Computed values

| Crystal | Symmetry | Functional | Result |
|---|---|---|---|
| BaTiF6 | R-3m | r2SCAN+U | volume of the conventional unit cell (hexagonal axes) 343.7 Å³; number of atoms in the cell 24; volume per atom 14.32 Å³ |
| N2IBrCl2 | P-1 | r2SCAN+D4 | volume of the conventional unit cell 359.8 Å³; number of formula units Z 2; volume per atom 29.98 Å³ |
| ZrS2 | P6_3mc | MACE-MPA-0+D3(BJ) (machine-learned potential) | volume of the conventional unit cell (6 atoms) 134.5 Å³ |
| Ta3Nb4VC6N2 | Cm | MACE-MPA-0 (machine-learned potential) | volume of the conventional unit cell 362.0 Å³; number of formula units Z 2 |
| AcOI | P4/nmm | DFT (PBE) | volume of the conventional unit cell (6 atoms) 191.0 Å³; volume per atom 31.84 Å³ |
| Ag9Pd | P4/m | SevenNet-0 (machine-learned potential) | volume of the conventional unit cell 177.8 Å³; number of atoms in the cell 10 |
| Cs2AgMoCl6 | Fm-3m | r2SCAN+U+rVV10 | volume of the conventional unit cell 1102 Å³; number of formula units Z 4 |
| Cu3Au-type PdAu3 | - | EAM (force field) | volume of the conventional unit cell (Z = 1) 65.57 Å³ |